compound & theory & unit cell volume [Å³] & number of formula units Z \\
\hline
pyrite-type platinum diantimonide & LDA & 268.7 & 4 \\